Calculated properties

MACE-MPA-0+D3(BJ) (machine-learned potential) gives C2 In1 K1 O6 (R3̄) a compression modulus of 54 GPa.
r²SCAN with HSE06 band edges gives a vacant Ba site in monoclinic Ba₂BiSbO₆ a (-2/0) transition level above the valence band of 0.15 eV and a (-2/0) transition level below the conduction band of 2.66 eV.
LDA predicts that Li2TlGaSe4 (I-4) has a directionally averaged hole effective mass (harmonic mean) of 0.469 m0.
r²SCAN+rVV10 gives InGaSb₂(100) [zincblende (110)] with a rhombohedral InSe(0001) overlayer a work of separation (WoS) of 0.19 J m-2, a d_min (film–substrate) of 3.48 Å and an interface dipole Δ of 0.07 eV.